First-principles data

With DFT-PBEsol, we obtain for NaLi₂Sb (#160) a cell volume (hexagonal axes) of 293.6 Å³ and a number of atoms in the cell of 12.